Simulation summary

monoclinic C13H13N3O2 (P2_1, No. 4) was studied in r2SCAN+rVV10, where its gap slope with pressure equals -183 meV/GPa, its calculated gap slope with log volume equals 2.18 eV, its calculated least direct gap slope with log volume equals 2.19 eV and its hydrostatic bulk modulus equals 11.9 GPa.